DFT (r2SCAN) gives Ra4BiAsO [I4mm] a unit cell volume (14 atoms) of 548.0 Å³.

MACE-MPA-0 (machine-learned potential) gives Ni2GeSi [Pmc21] a unit-cell volume of 102.9 Å³ and a number of atoms in the cell of 8.

DFT (r2SCAN) gives YCoGa3Ge [#139] a unit-cell volume (Z = 4) of 405.6 Å³.

hybrid DFT (HSE06) gives Ga3AlN4 [#38] a volume of the conventional unit cell of 185.9 Å³ and a number of formula units Z of 2.

DFT (r2SCAN) gives Sc3RhC4 [#12] a unit cell volume (32 atoms) of 370.9 Å³.

r2SCAN+rVV10 gives NpSCl [#59] a cell volume (6 atoms) of 153.2 Å³.

DFT (r2SCAN) gives Mg2Cd3ZnSe6 [#115] a cell volume (Z = 1) of 322.6 Å³.

GAM gives CdGaPSe [#160] a volume of the conventional unit cell (hexagonal axes) of 305.7 Å³ and a number of formula units Z of 3.

vdW-DF gives C2H4S2 [#33] a cell volume V of 489.7 Å³ and a number of formula units Z of 4.

DFT (r2SCAN) predicts that CaNdNi2 [#160] has a unit cell volume (hexagonal axes) of 595.4 Å³, a number of formula units Z of 6 and a volume per atom of 24.81 Å³.

MACE-MPA-0+D3(BJ) (machine-learned potential) predicts that HfZrSi2O8 [I-4m2] has a unit cell volume (24 atoms) of 264.2 Å³.

DFT-PBEsol predicts that InAl2As3 [#9] has a unit-cell volume (24 atoms) of 586.0 Å³ and a volume per atom of 24.42 Å³.

DFT-PBEsol predicts that Ag2InBiI6 [#146] has a conventional cell volume (hexagonal axes) of 1172 Å³ and a number of formula units Z of 3.

hybrid DFT (HSE06) predicts that MgCu2SiS4 [Pmn21] has a unit cell volume (16 atoms) of 302.8 Å³.

DFT-PBEsol gives Sn5Si3 [#8] a volume of the unit cell (16 atoms) of 460.0 Å³.

SevenNet-l3i5 (machine-learned potential) gives orthorhombic CrB a volume of the unit cell of 67.05 Å³ and a number of formula units Z of 4.

r2SCAN+rVV10 predicts that Sn6As2TeSe3 [#12] has a cell volume of 631.2 Å³ and a number of formula units Z of 2.

r2SCAN+rVV10 gives Zn2MnWS6 [P-3] a cell volume V of 1530 Å³ and a number of formula units Z of 8.

r2SCAN+rVV10 gives BeGaSiP3 [#4] a unit cell volume of 425.5 Å³ and a number of formula units Z of 4.

MACE-MPA-0 (machine-learned potential) gives Sr4Fe4O11 [#65] a volume of the unit cell (38 atoms) of 486.3 Å³.

PET-OMat-S (machine-learned potential) predicts that MgCd2Se2Te [Imm2] has a unit-cell volume of 372.9 Å³ and a number of formula units Z of 2.

DFT (r2SCAN) gives α-InI3O9 a volume of the conventional unit cell of 423.9 Å³ and a number of atoms in the cell of 26.

DFT (r2SCAN) predicts that HfN [#194] has a unit cell volume (Z = 2) of 46.36 Å³.

DFT (r2SCAN) predicts that AgGaTe2 [I-42d] has a volume of the conventional unit cell (16 atoms) of 491.0 Å³ and a volume per atom of 30.69 Å³.

DFT (r2SCAN) gives LaPt5 [#65] a volume of the conventional unit cell of 224.3 Å³ and a number of formula units Z of 2.

DFT (LDA) predicts that K2GaInO4 [P2/m] has a volume of the unit cell of 102.9 Å³ and a number of formula units Z of 1.

r2SCAN+rVV10 gives K2PdBr3F [#38] a unit cell volume of 378.3 Å³, a number of formula units Z of 2 and a volume per atom of 27.02 Å³.

DFT-PBEsol gives Ag2ZnBr2I2 [#1] a volume of the unit cell (7 atoms) of 218.5 Å³.

r2SCAN+rVV10 gives Sr2LaY2Se4I2 [P3m1] a unit cell volume (Z = 1) of 333.4 Å³.

HSE03 predicts that FeCo9Ni2 [#156] has a volume of the conventional unit cell (Z = 1) of 142.8 Å³.

DFT (r2SCAN) predicts that CsBaVO4 [#62] has a unit-cell volume (28 atoms) of 514.9 Å³ and a volume per atom of 18.39 Å³.

r2SCANh gives AuGa19Sn5O40 [#8] a volume of the conventional unit cell (Z = 2) of 1508 Å³ and a volume per atom of 11.60 Å³.